Computed values

| crystal | method | remark | ρ (insulator) [g cm⁻³] | optical dielectric constant of the insulator |
|---|---|---|---|---|
| film of a-Al$_{2}$Hf$_{2}$O$_{7}$ on monolayer WSe$_{2}$ | r2SCAN | a learned potential made the glass; this method failed its lab check | 6.537 | 3.517 |
| amorphous LaPO4 on GaN | r2SCAN | a learned potential made the glass | 4.287 | 3.006 |
| film of a-Si$_{2}$Ta$_{2}$O$_{9}$ on GaN | r2SCAN | a learned potential made the glass | 4.570 | 2.940 |
| amorphous Zr0.8La0.2O1.38N0.35 on GaN | r2SCAN | a learned potential made the glass | 5.497 | 5.028 |
| film of a-P$_{0.7}$Mg$_{0.3}$O$_{2.05}$ on GaN | r2SCAN | a learned potential made the glass | 2.06 | 2.02 |
| film of a-Al$_{0.6}$P$_{0.4}$O$_{1.9}$ on GaN | r2SCAN | a learned potential made the glass | 2.28 | 2.17 |
| film of a-Al$_{0.6}$Pr$_{0.4}$O$_{1.5}$ on 4H-SiC | r2SCAN | a learned potential made the glass | 4.566 | 3.274 |